Calculated properties

## hexagonal Ba2Pb [No. 194]
r2SCAN with spin-orbit coupling results
signed inversion gap at the r2SCAN level (positive if normal, negative if inverted): -1.05 eV

## hexagonal PbTe (lead telluride) [No. 187]
r2SCAN with spin-orbit coupling results
signed inversion gap at the r2SCAN level (positive if normal, negative if inverted): 0.24 eV

## BaPb2P2 [R-3m]
r2SCAN with spin-orbit coupling results
signed inversion gap at the r2SCAN level (positive if normal, negative if inverted): 0.18 eV

## cubic antiperovskite OSnSr3
r2SCAN with spin-orbit coupling results
signed inversion gap at the r2SCAN level (positive if normal, negative if inverted): -0.07 eV

## rhombohedral Bi2SnTe4 [No. 166]
r2SCAN with spin-orbit coupling results
signed inversion gap at the r2SCAN level (positive if normal, negative if inverted): -0.46 eV

## tetragonal MgIn2Te4 (magnesium indium telluride) [No. 121]
r2SCAN with spin-orbit coupling results
signed inversion gap at the r2SCAN level (positive if normal, negative if inverted): 1.04 eV

## α-gallium germanium telluride
r2SCAN with spin-orbit coupling results
signed inversion gap at the r2SCAN level (positive if normal, negative if inverted): 0.48 eV

## orthorhombic IrSbTh [No. 62]
r2SCAN with spin-orbit coupling results
signed inversion gap at the r2SCAN level (positive if normal, negative if inverted): -0.41 eV

## rhombohedral AsTe2Tl [No. 166]
r2SCAN with spin-orbit coupling results
signed inversion gap at the r2SCAN level (positive if normal, negative if inverted): 0.38 eV

## hexagonal Bi2CdSe [No. 194]
r2SCAN with spin-orbit coupling results
signed inversion gap at the r2SCAN level (positive if normal, negative if inverted): -1.48 eV